Ag₅Cu₂F₁₂ [C2/m]; DFT (r2SCAN) (remark: has imaginary modes); lowest phonon frequency ω_min (imaginary shown as negative) -122 cm⁻¹
Ta2W9Mo [P-3m1], -0.8% biaxial strain in the (11-20) plane; PBEsol+DMFT; largest lasting magnetic moment of any d shell in the paramagnetic regime 0.000 μB; largest instantaneous d-shell moment m_inst 1.709 μB; quasiparticle mass enhancement 1.006